Simulation summary

Formula, Symmetry, Case, Method, Remark, Result
Au₂ScTi, Pmm2, "(1,1) superlattice", SevenNet-l3i5 (machine-learned potential), -, volume 18.6 Å³ per atom
CaSi₂Zn₂, I4/mmm, -, HSE06, -, calculated band gap 0.00 eV
Cs₂I₆InTl, R3̄, -, r2SCAN+rVV10, -, energy above hull 28 meV/atom; cohesive energy 2.64 eV/atom; density 4.89 g/cm³; formation energy with spin-orbit coupling -1.089 eV/atom
Mg3CdV4F16, Cmmm, (100) surface, r2SCAN+U, -, surface ionization energy 4.52 eV
CaIn₅Mg₄, P4/mmm, -, r²SCAN, -, reflectance (450 nm) 71 %; reflectance (550 nm) 74 %; reflectance (633 nm) 74 %; reflectance (650 nm) 75 %
Ge₂Pt₆Si, P6̄2m, -, r²SCAN, -, plasma frequency 3.93 eV; rms Fermi velocity 6.61 ×10⁵ m/s; resistivity times mean free path 21.6 ×10⁻¹⁶ Ω m²; lowest plasma frequency 3.69 eV; highest plasma frequency 4.38 eV; resistivity times mean free path along best axis 16.8 ×10⁻¹⁶ Ω m²
GaIr₂Ti₃, P4/mmm, -, r²SCAN, -, absorption of a small sphere in water (400 to 700 nm) 8.6 μm²/μm³; absorption of a small sphere in water (700 to 1350 nm) 4.1 μm²/μm³
a-GeO₂, -, "point defect B_Ge, mean across sites", r²SCAN, the same calculation in HSE06 failed its lab check; a learned potential made the glass, transition level above valence band (0/-1) 1.30 eV
Rb2Nb2P2S11, P21/m, -, HSE06, -, calculated band gap 2.11 eV
CdGeIn₂N₄, I4̄2m, -, HSE06 with spin–orbit coupling, -, undoped carriers of each sign (900 K) 3.8e+16 per cm³
β-N₄Si₃, -, "point defect Mgᵢ, at the chemical potential limit most favorable to the defect", r2SCAN with HSE06 band edges, further charges may be stable, formation energy with Fermi level in mid gap 3.12 eV
anatase TiO2, I41/amd, vacancy of O next to a vacancy of O, r²SCAN, -, binding energy (positive if they attract) (v_O(+2) + v_O(+2) → v_O–v_O(+4)) -0.14 eV
AgSi₃Sr, I4mm, -, PBEsol, -, density of states within about 0.2 eV of the Fermi level 0.238 states/eV per atom
S₂Sr₃Te, Immm, "point defect Li_Sr, 2a (0, 0, 0), allowed μi giving the lowest defect ΔHf", r2SCAN+rVV10 with HSE06 band edges, further charges may be stable, formation energy with Fermi level at valence band top (charge 0) 1.26 eV; formation energy with Fermi level at valence band top (charge -1) 1.60 eV
ZrCuGeAs, P4/nmm, "(112) surface, ending in As over Zr", r²SCAN, -, surface energy 1.25 J/m²
C14H12Cl2N2O2Os, C2/c, -, r2SCAN+rVV10, -, field gradient Vzz (N) -4.34 ×10²¹ V/m²; quadrupole coupling size (N) 2.15 MHz; highest NQR line (N) 1.74 MHz
Cu₂HgS₃SnTe, Cm, -, r2SCAN with spin–orbit coupling, "The undoped crystal's own electrons and holes change the coefficient by 10 μV/K or more up to 10¹⁹ per cm³ at 300 K, up to 10²⁰ at 600 K and up to 10²⁰ at 900 K, and the second set's often at heavier doping and lower temperature too. Those values, of which some even have their sign reversed, hang on the gap, and on giving electrons and holes the same relaxation time. r2SCAN usually makes a gap too narrow. HSE06 gives these bands a gap of 0.51 eV", "undoped conductivity over relaxation time (third, 300 K) 0.47 ×10¹⁸ per Ω m s; undoped conductivity over relaxation time (third, 600 K) 1.7 ×10¹⁸ per Ω m s; undoped conductivity over relaxation time (third, 900 K) 3.7 ×10¹⁸ per Ω m s"
BaSi₀.₁₂₅Ge₀.₈₇₅O₃, P2₁2₁2₁, random-alloy phase, HSE06, -, calculated band gap with spin-orbit coupling 5.51 eV; calculated least direct gap 5.70 eV; calculated gap bowing 0.86 eV
stannite Cu₂HgSiTe₄, -, "point defect V_Si, at the chemical potential limit most favorable to the defect", r2SCAN+rVV10 with HSE06 band edges, -, formation energy with Fermi level at valence band top (charge +2) 1.78 eV; formation energy with Fermi level at valence band top (charge 0) 2.12 eV; formation energy with Fermi level at valence band top (charge -3) 3.40 eV; formation energy with Fermi level at valence band top (charge -4) 5.07 eV
Cu₂InO₄Sc, P3̄m1, "point defect N_O, Wyckoff position 2d (1/3, 2/3, 0.41), most favorable growth conditions for the defect", r2SCAN with HSE06 band edges, further charges may be stable, formation energy with Fermi level in mid gap 3.33 eV
wurtzite BeTe, -, point defect Liᵢ, HSE06, -, transition level above valence band (+1/0) 2.84 eV; transition level below conduction band (+1/0) 0.07 eV
GeNZr₃, Cmcm, -, r²SCAN, -, phonon energy below which half of the resistivity at 77 K lies 19 meV
C₁₆H₁₂Cl₂N₂S₃, C2/c, -, r2SCAN+rVV10 shifted to the HSE06 gap, -, onset of direct absorption at 1 per μm 3.81 eV; calculated onset above band gap 0.06 eV; onset of direct absorption at 10 per μm 3.85 eV; direct absorption at 589 nm 0.00 per μm; efficiency of an ideal solar cell 0.5 μm thick by direct absorption 0.2 %
VBr3, R-3, -, r2SCAN+rVV10, -, exfoliation energy 13.3 meV/Å²; exfoliation energy without the dispersion term 2.3 meV/Å²
HgTa2S4, Pmm2, -, r2SCAN+rVV10, -, density 7.51 g/cm³; energy above competing phases 61 meV/atom; cohesive energy 5.23 eV/atom; states at Fermi level 0.34 per eV per atom
CoP₃Si₃, P2₁, "(001) face, P-terminated, with SiP beneath, from the bulk band edges", HSE06, -, surface electron affinity 4.08 eV
CoGe₂IrLa, I4̄m2, -, r²SCAN, -, volume 18.3 Å³ per atom
CoLaY₃, C2/m, -, r²SCAN, -, elastic constant (C46) 0.4 GPa
Ca₃Mn₂O₁₂W₂, P1, -, r2SCAN+U, -, "electrons per atom (filled shells, Mn 3d) 4.9; band centre from the valence band top (filled shells, Mn 3d) -3.60 eV; electrons per atom (filled shells, W 5d) 3.0; band centre from the valence band top (filled shells, W 5d) -4.99 eV; electrons per atom (filled shells, O 2p) 5.0; band centre from the valence band top (filled shells, O 2p) -3.07 eV"
F₆SnZn, R3̄, "point defect Sb_Sn, at the chemical potential limit most favorable to the defect", r2SCAN with HSE06 band edges, further charges may be stable, formation energy with Fermi level at valence band top (charge +1) -4.19 eV; formation energy with Fermi level at valence band top (charge -1) 5.76 eV
ClGdO₄S, P2₁/c, -, r²SCAN, -, elastic constant (C44) 31.2 GPa; elastic constant (C55) 21.1 GPa; elastic constant (C66) 24.5 GPa; elastic constant (C15) 2.4 GPa; elastic constant (C25) -6.0 GPa; elastic constant (C35) -16.2 GPa
Ge₆Mn₆Zn, P6/mmm, -, r²SCAN, -, states at the Fermi level per eV per atom of its element (Mn 3d) 0.41; states at the Fermi level per eV per atom of its element (Zn 3d) 0.008; states at the Fermi level per eV per atom of its element (Ge 4s) 0.029; states at the Fermi level per eV per atom of its element (Ge 4p) 0.18